DFT results

We ran CHGNet 0.3.0+D3(BJ) (machine-learned potential) on C₄H₂₁NO₆ in P2₁/m (at 0.5 GPa) (remark: without LO-TO splitting) and found that its highest zone-center phonon frequency is 3263 cm-1.
We ran r2SCAN+U+rVV10 on RbVBr3 in P63cm and found that its energy above hull is 0.0 meV/atom and its density is 4.22 g/cm³.
When La₂Au₂As₃ in C2/m is calculated with r²SCAN, the plasma frequency is 0.50 eV, the rms Fermi velocity is 3.14 ×10⁵ m/s, the resistivity times mean free path is 686 ×10⁻¹⁶ Ω m², the lowest plasma frequency is 0.21 eV, the highest plasma frequency is 0.68 eV and the resistivity times mean free path along best axis is 369 ×10⁻¹⁶ Ω m².
We ran r²SCAN on LuNiP in P6₃/mmc and found that its colour CIELAB (L*) is 74, its colour CIELAB (a*) is 0.00, its colour CIELAB (b*) is 20 and its colour CIELAB (C*) is 20.
When 21H-silicon carbide is calculated with r²SCAN, the powder d is 6.13 pm/V, the largest d with pump and harmonic polarised alike is 10.8 pm/V and the Miller ratio is 0.035 pm/V.
When Zn–Ga–O glass (28.3 at.% Zn, 17.4 at.% Ga and 54.3 at.% O) is calculated with r2SCAN+rVV10 (remark: a learned potential made the glass), the density is 5.37 g/cm³.
When a native P interstitial in CuAu-type In₀.₅Ga₀.₅P is calculated with HSE06, the zero phonon line (hole capture at charge 0) is 1.01 eV and the relaxation energy (hole capture at charge 0) is 0.79 eV.
We ran optB86b-vdW on CeNi2Al3 in P6/mmm and found that its volume is 16.1 Å³/atom.
When a Zn substitutional on Ge (site 2 of 3) in IrGe₄ in P3₁21 (on 1 of 24 sublattice sites) is calculated with HSE06, the density of states within about 0.4 eV of the Fermi level is 0.220 states/eV per atom.
We ran r2SCAN + spin-orbit coupling on n-type conduction in BiIn₃S₆ in P2₁/m and found that its highest power factor over relaxation time (300 K) is 6.4 ×10¹⁰ W/(m K² s), its highest power factor over relaxation time (600 K) is 10 ×10¹⁰ W/(m K² s) and its highest power factor over relaxation time (900 K) is 13 ×10¹⁰ W/(m K² s).
We ran r2SCAN+rVV10 on AgPF₆ (silver hexafluorophosphate) in Fm-3m and found that its volume is 16.5 Å³/atom.
We ran r²SCAN on TaV₂Rh in Ama2 and found that its formation energy is -0.33 eV/atom.